vdW-DF-cx predicts that fcc Ir (No. 225) has a cell volume of 56.77 Å³ and a number of atoms in the cell of 4.

PBEsol predicts that Zn2Bi (No. 141) has a cell volume of 237.4 Å³, a number of atoms in the cell of 12 and a volume per atom of 19.78 Å³.

r²SCANh+SOC gives Na3Sr3Zn3BiAs2 (No. 44) a cell volume of 637.0 Å³, a number of formula units Z of 2 and a volume per atom of 26.54 Å³.

r2SCAN predicts that MgHg4Zn3Se8 (No. 156) has a cell volume of 424.0 Å³ and a number of formula units Z of 1.

r2SCAN gives Sr5SSe4 (No. 139) a cell volume of 604.4 Å³, a number of formula units Z of 2 and a volume per atom of 30.22 Å³.

SevenNet-0 (machine-learned potential) gives Mg2MoWN4 (No. 12) a cell volume (32 atoms) of 316.1 Å³.

PBEsol gives In3AlP4 (No. 160) a cell volume (hexagonal axes, 24 atoms) of 578.0 Å³.

PET-OMAD-S (machine-learned potential) gives zinc-blende GeC (No. 216) a cell volume (Z = 4) of 95.08 Å³.

SevenNet-l3i5 (machine-learned potential) predicts that LiAg3Pd2H4 (No. 38) has a cell volume (20 atoms) of 226.1 Å³ and a volume per atom of 11.30 Å³.

r²SCAN+rVV10 predicts that half-Heusler ScNiBi has a cell volume of 236.5 Å³ and a number of formula units Z of 4.

PBEsol gives BaCo2P2 (No. 139) a cell volume of 170.7 Å³ and a number of atoms in the cell of 10.

r²SCANh predicts that SrTa3O6 (No. 71) has a cell volume of 495.6 Å³, a number of formula units Z of 4 and a volume per atom of 12.39 Å³.